Q: What does HSE03 give for VNbSc2Si2 (space group P-4m2)?
A: The theoretical band gap is 0.0 eV.

Q: What does r²SCAN give for In2NiYb (space group Cmcm) (-2% uniaxial strain along [010])?
A: The theoretical band gap is 0.0 eV.

Q: What does HSE give for PuYLi2S4 (space group P2/m)?
A: The theoretical band gap is 1.8 eV.

Task: estimate the HSE result for Zn6Cu12Ge5TeSe24 (space group C2).
Answer: theoretical band gap 0.8 eV